DFT results

| Crystal | Symmetry | System | Method | E(ε) − E(0) [meV atom⁻¹] | Mean in-plane stress (negative in compression) [GPa] |
|---|---|---|---|---|---|
| Li4SiGeS6 | Cm | +3% biaxial strain in the (001) plane | r2SCAN | 8.010 | 2.225 |
| Mg2SeTe | I-42d | +1.5% biaxial strain in the (100) plane, other dimensions held | PBEsol | 3.483 | 1.255 |